Calculated properties

At the DFT (r2SCAN) level, tetragonal Sb2InSn (space group P4/mmm, no. 123) (-3% (001) biaxial strain) shows a lattice parameter a of 4.185 Å, a unit cell dimension c of 6.175 Å, a crystal density of 7.327 g/cm3, an average distance from each atom to its closest neighbor of 2.959 Å, a shortest In–neighbor distance in the first coordination shell of 2.959 Å and a largest In–ligand distance in the first coordination shell of 3.087 Å.

According to DFT (r2SCAN), tetragonal Au5YLa4 (space group P4/mmm, no. 123) has an imaginary part of the interband dielectric function at 3 eV of 4.0 and an imaginary part of the interband dielectric function at 5 eV of 9.2.

At the hybrid DFT (HSE06) level, trigonal PbSi2Se2 (space group P-3m1, no. 164) shows a computed energy band gap of 1.11 eV.

According to PBEsol+DMFT, rhombohedral Ni2CuTeO6 (space group R3, no. 146) has a largest paramagnetic-state d-shell local moment at long times of 1.876 μB and a max. instantaneous d moment of 1.911 μB.